DFT results

CaFe2C2 in I4/mmm, no. 139, at 4 GPa by r2SCAN meta-GGA → change in volume -2.902 %
Cu2SrSnSe4 in I-42m, no. 121, at 4 GPa by r2SCAN meta-GGA → change in volume -8.834 %
ordered Ge0.5Si0.5C in P-4m2, no. 115, at 2.5 GPa by r2SCAN meta-GGA → change in volume -1.160 %
ZnLuAlSe4 in I-4, no. 82, at 2 GPa by DFT (PBEsol) → change in volume -15.51 %
Pt3Cu2 in R-3m, no. 166, at 8 GPa by r2SCAN meta-GGA → change in volume -3.196 %
Zr3SSe5 in P3m1, at 4 GPa by r2SCAN+D3(BJ) → change in volume -8.661 %
ordered In0.5Ga0.5P0.25Sb0.75 in P3m1, no. 156, at 6 GPa by r2SCAN meta-GGA → change in volume -9.172 %
V3Mo2Cr4 in P-3m1, no. 164, at 10 GPa by r2SCAN meta-GGA → change in volume -3.606 %